{"formula": "tetragonal Fe₅Co₄Pt", "sg": "P4/mmm", "case": "+2.4% axial strain in the [001] direction", "xc": "PET-OMat-S (machine-learned potential)", "energy relative to the unstrained structure [meV atom⁻¹]": 2.307, "uniaxial tensile stress (negative in compression) [GPa]": 2.649}
{"formula": "MoNCl3", "sg": "P-1", "xc": "r2SCAN+rVV10 shifted to the HSE06 gap", "computed offset of the absorption onset above the band gap [eV]": 0.03, "absorption threshold for vertical transitions at α = 10 μm⁻¹ [eV]": 2.81, "optical absorption coefficient for vertical transitions at a wavelength of 589 nm [per μm]": 0.00, "ideal solar cell efficiency η (thickness L = 0.5 μm, direct absorption) [%]": 8.4}